Computed values

When N migration by the vacancy mechanism in ZrO2 (monoclinic, on O's site, paired with a vacancy of O, charge -1) is calculated with RPA+ on HSE06's orbitals (remark: this method missed its lab check), the E_mig for diffusion along [0 1 0] is 2.85 eV.
When tin diffusing interstitially in AlAs (aluminum arsenide) (q=+2) is calculated with RPA+ on r2SCAN's orbitals, the 3D migration barrier is 1.00 eV.